Calculated properties

| Formula | Symmetry | Functional | Result |
|---|---|---|---|
| Ga3AlP4 | Pmm2 | PET-OMat-S (machine-learned potential) | volume of the unit cell (8 atoms) 167.0 Å³ |
| GaSn2As | I-42d | r2SCAN+SOC | unit cell volume 465.8 Å³; number of atoms in the cell 16; volume per atom 29.11 Å³ |
| La5ScIn2N2 | I4/mmm | PET-OMat-S (machine-learned potential) | conventional cell volume 511.3 Å³; number of atoms in the cell 20; volume per atom 25.56 Å³ |
| Mn3Al2Sn | P-3m1 | LDA | unit cell volume 77.57 Å³; number of formula units Z 1 |
| Gd2ZnTiO6 | P21/c | r²SCAN | cell volume (20 atoms) 232.8 Å³; volume per atom 11.64 Å³ |
| ZrNb3Si2C6 | P3m1 | r²SCAN | unit cell volume 159.3 Å³; number of atoms in the cell 12 |
| Cd4SeTe3 | C2/m | GGA-PBEsol | cell volume V 410.6 Å³; number of formula units Z 2; volume per atom 25.66 Å³ |
| Pb2Zn2S3Se | R3m | HSE06 | unit-cell volume (hexagonal axes) 658.6 Å³; number of formula units Z 3 |
| Si2Al | P4/mmm | r²SCAN | unit-cell volume 45.84 Å³; number of formula units Z 1; volume per atom 15.28 Å³ |
| KNa2YCl6 | R3 | r²SCAN | unit-cell volume (hexagonal axes, Z = 3) 845.3 Å³ |
| Y2Cu6Al | P-3m1 | r²SCAN | unit cell volume (9 atoms) 143.3 Å³; volume per atom 15.92 Å³ |
| LiIrSn4 | I422 | GGA-PBE | volume of the conventional unit cell 250.0 Å³; number of atoms in the cell 12 |
| Ca2MgSnN | P4/mmm | r²SCAN | unit cell volume 105.5 Å³; number of atoms in the cell 5 |
| dialuminum triselenide | Imm2 | r²SCAN | volume of the conventional unit cell (10 atoms) 253.1 Å³; volume per atom 25.31 Å³ |
| MoCrRh5Pt | Amm2 | r²SCAN | unit-cell volume (Z = 2) 224.0 Å³; volume per atom 14.00 Å³ |
| HfIrCuIn | F-43m | HSE12s+SOC | unit cell volume (Z = 4) 267.9 Å³; volume per atom 16.74 Å³ |
| Li2Zr(CN2)3 | R-3c | r2SCAN+rVV10 | cell volume (hexagonal axes, 72 atoms) 816.5 Å³; volume per atom 11.34 Å³ |
| Rh2HfGa | I4/mmm | r²SCAN | unit cell volume 122.2 Å³; number of formula units Z 2 |
| GeTe3 | Pmm2 | r²SCAN | conventional cell volume 122.7 Å³; number of formula units Z 1 |
| Ti3TaN2 | Imm2 | PET-OMat-S (machine-learned potential) | volume of the unit cell (Z = 2) 156.0 Å³ |
| Pt5ZnSi | P4/mmm | HISS+SOC | unit cell volume (7 atoms) 104.3 Å³ |
| Sr2Ir3InGa4 | P-4m2 | r²SCAN | volume of the conventional unit cell (Z = 1) 199.8 Å³ |
| disodium acetylide | Immm | r2SCAN+rVV10 | cell volume (32 atoms) 768.6 Å³ |
| Mn3Ni20P6 | Fm-3m | r²SCAN | cell volume V 1315 Å³; number of atoms in the cell 116 |
| Li2AgBiI6 | C2 | r2SCAN+rVV10 | cell volume (Z = 2) 711.8 Å³ |
| NaCl-type zinc monoselenide | - | TPSS | volume of the conventional unit cell (8 atoms) 151.2 Å³ |
| palladium diantimonide | Pnnm | GGA-PBEsol | cell volume V (6 atoms) 140.1 Å³ |
| SnGe2Se3 | Cm | LDA | volume of the conventional unit cell 276.1 Å³; number of atoms in the cell 12 |
| Au9Cu2Ag | Cmmm | HISS | volume of the conventional unit cell 399.6 Å³; number of atoms in the cell 24 |
| Y3InN2 | P63/mmc | PET-MAD-S 1.6 (machine-learned potential) | unit cell volume 226.1 Å³; number of formula units Z 2; volume per atom 18.84 Å³ |
| xenotime yttrium(III) phosphate | - | HSE06 | volume of the conventional unit cell (Z = 4) 287.0 Å³; volume per atom 11.96 Å³ |
| SnGe7C4 | C2 | r²SCAN | volume of the conventional unit cell (24 atoms) 378.5 Å³; volume per atom 15.77 Å³ |